First-principles data

r2SCAN predicts that LiSc(CN2)2 (space group Pbcn) has a quadrupole coupling size (Sc) of 7.29 MHz, a highest NQR line (Sc) of 1.55 MHz, a field gradient Vzz (C) of -4.21 ×10²¹ V/m² and a field gradient's asymmetry (C) of 0.02.
r2SCAN gives NaPb2GaO6 (space group R3) a quadrupole coupling size (Ga) of 3.55 MHz and a highest NQR line (Ga) of 1.78 MHz.
r2SCAN+rVV10 predicts that LaGeSb (space group Cmcm) has a quadrupole coupling size (Ge) of 47.3 MHz, a highest NQR line (Ge) of 7.86 MHz, a field gradient Vzz (Sb) of -40.0 ×10²¹ V/m², a field gradient's asymmetry (Sb) of 0.15, a quadrupole coupling size (Sb) of 525 MHz and a highest NQR line (Sb) of 157 MHz.
r2SCAN predicts that Sc5Bi3S (space group P63/mcm) has a quadrupole coupling size (S) of 4.17 MHz and a highest NQR line (S) of 2.09 MHz.
r2SCAN+rVV10 predicts that C16H13Cl2FN2OS (space group P-1) has a quadrupole coupling size (S) of 27.2 MHz, a highest NQR line (S) of 14.2 MHz, a field gradient Vzz (F) of 27.7 ×10²¹ V/m² and a field gradient's asymmetry (F) of 0.18.
r2SCAN gives RbLi(BH4)2 (space group Cmc21) a quadrupole coupling size (Li) of 0.043 MHz and a highest NQR line (Li) of 0.025 MHz.
r2SCAN predicts that SrScRh2 (space group P4/mmm) has a quadrupole coupling size (Sc) of 5.53 MHz, a highest NQR line (Sc) of 1.19 MHz, a field gradient Vzz (Rh) of 0.80 ×10²¹ V/m² and a field gradient's asymmetry (Rh) of 0.00.
r2SCAN gives MgPd2Ga8 (space group C2/m) a quadrupole coupling size (Pd) of 21.5 MHz and a highest NQR line (Pd) of 6.30 MHz.
r2SCAN gives Ta6VPd (space group I4/mmm) a quadrupole coupling size (Pd) of 22.5 MHz and a highest NQR line (Pd) of 6.76 MHz.
r2SCAN+rVV10 predicts that ordered Ta0.5Nb0.5S2 (space group Pm) has a quadrupole coupling size (Nb) of 57.7 MHz and a highest NQR line (Nb) of 9.59 MHz.
r2SCAN gives ScPd2Al (space group P4/mmm) a quadrupole coupling size (Pd) of 38.4 MHz, a highest NQR line (Pd) of 11.5 MHz, a field gradient Vzz (Al) of -0.75 ×10²¹ V/m², a field gradient's asymmetry (Al) of 0.00, a quadrupole coupling size (Al) of 2.66 MHz and a highest NQR line (Al) of 0.797 MHz.
r2SCAN predicts that Ca2LaMg9 (space group R-3m) has a quadrupole coupling size (La) of 7.64 MHz and a highest NQR line (La) of 1.64 MHz.
r2SCAN gives Mo2GaB (space group P63/mmc) a quadrupole coupling size (Ga) of 41.0 MHz, a highest NQR line (Ga) of 20.5 MHz, a field gradient Vzz (B) of -0.11 ×10²¹ V/m², a field gradient's asymmetry (B) of 0.00, a quadrupole coupling size (B) of 0.107 MHz and a highest NQR line (B) of 0.053 MHz.
r2SCAN gives Rb2KZnF6 (space group I4/m) a quadrupole coupling size (K) of 0.491 MHz, a highest NQR line (K) of 0.245 MHz, a field gradient Vzz (Zn) of -4.33 ×10²¹ V/m², a field gradient's asymmetry (Zn) of 0.00, a quadrupole coupling size (Zn) of 12.8 MHz and a highest NQR line (Zn) of 3.84 MHz.
r2SCAN gives Hf3ZnAl2 (space group P4/mmm) a quadrupole coupling size (Al) of 9.03 MHz and a highest NQR line (Al) of 2.71 MHz.
r2SCAN predicts that AgCrTiS4 (space group P2/m) has a quadrupole coupling size (Ti) of 6.87 MHz and a highest NQR line (Ti) of 1.34 MHz.
r2SCAN+rVV10 predicts that CaPb3I2Br6 (space group C2/m) has a quadrupole coupling size (I) of 417 MHz and a highest NQR line (I) of 113 MHz.
r2SCAN predicts that LaNiAuSn2 (space group P4/nmm) has a quadrupole coupling size (Ni) of 4.89 MHz and a highest NQR line (Ni) of 2.45 MHz.
r2SCAN predicts that Li2Rh3B2 (space group Pbam) has a quadrupole coupling size (B) of 0.143 MHz and a highest NQR line (B) of 0.082 MHz.
r2SCAN gives Li2Cu3SbO8 (space group R-3) a quadrupole coupling size (Cu) of 89.4 MHz, a highest NQR line (Cu) of 44.7 MHz, a field gradient Vzz (Sb) of -1.77 ×10²¹ V/m², a field gradient's asymmetry (Sb) of 0.00, a quadrupole coupling size (Sb) of 23.3 MHz and a highest NQR line (Sb) of 6.98 MHz.
r2SCAN predicts that Nb2Ru3In2 (space group R-3m) has a quadrupole coupling size (In) of 125 MHz and a highest NQR line (In) of 20.9 MHz.
r2SCAN gives Ca2Pt2Bi (space group C2/c) a quadrupole coupling size (Bi) of 263 MHz and a highest NQR line (Bi) of 42.9 MHz.
r2SCAN+rVV10 gives C6H6KNaO7 (space group P-1) a quadrupole coupling size (Na) of 1.75 MHz and a highest NQR line (Na) of 0.941 MHz.
r2SCAN+rVV10 gives Nb2NiS6 (space group C2/m) a quadrupole coupling size (Nb) of 37.5 MHz and a highest NQR line (Nb) of 5.91 MHz.